Calculated properties

## ordered Ba₀.₇₅Sr₀.₂₅Zn₂ (P3m1)
DFT (r2SCAN) results
hyperbolic spectral bandwidth Δ(ħω): 0.00 eV
average interband contribution to Im(ε) in the 800–2500 nm range: 41

## Y₄Au₃Al (Pmm2)
DFT (r2SCAN) results
hyperbolic spectral bandwidth Δ(ħω): 0.00 eV
average interband contribution to Im(ε) in the 800–2500 nm range: 37

## Sc₄PdCu₃ (P4/mmm)
DFT (r2SCAN) results
hyperbolic spectral bandwidth Δ(ħω): 0.00 eV
average interband contribution to Im(ε) in the 800–2500 nm range: 19

## La₄AgN (Pmmn)
DFT (r2SCAN) results
hyperbolic spectral bandwidth Δ(ħω): 0.00 eV
average interband contribution to Im(ε) in the 800–2500 nm range: 32

## La₂PdPt₄Al₃ (P-4m2)
DFT (r2SCAN) results
hyperbolic spectral bandwidth Δ(ħω): 0.00 eV
average interband contribution to Im(ε) in the 800–2500 nm range: 45

## eta-AuSn₄ (Ccce)
DFT (r2SCAN) results
hyperbolic spectral bandwidth Δ(ħω): 0.00 eV
average interband contribution to Im(ε) in the 800–2500 nm range: 71

## ordered Y₂PSe₀.₅S₀.₅ (P2/m)
DFT (r2SCAN) results
hyperbolic spectral bandwidth Δ(ħω): 0.00 eV
average interband contribution to Im(ε) in the 800–2500 nm range: 3.3

## GaV₂O₄ (I4₁/amd)
r²SCAN+U results
hyperbolic spectral bandwidth Δ(ħω): 0.65 eV
average interband contribution to Im(ε) in the 800–2500 nm range: 0.19

## Ta5Nb6Mo (Cmmm)
DFT (r2SCAN) results
hyperbolic spectral bandwidth Δ(ħω): 0.00 eV
average interband contribution to Im(ε) in the 800–2500 nm range: 20

## Sr₂MgCu₄Ga₃ (P-4m2)
DFT (r2SCAN) results
hyperbolic spectral bandwidth Δ(ħω): 0.00 eV
average interband contribution to Im(ε) in the 800–2500 nm range: 35

## Sr₅Zn₄Al (P4/mmm)
DFT (r2SCAN) results
hyperbolic spectral bandwidth Δ(ħω): 0.00 eV
average interband contribution to Im(ε) in the 800–2500 nm range: 27

## Y₂Au₄Zn₃In (P-4m2)
DFT (r2SCAN) results
hyperbolic spectral bandwidth Δ(ħω): 0.00 eV
average interband contribution to Im(ε) in the 800–2500 nm range: 39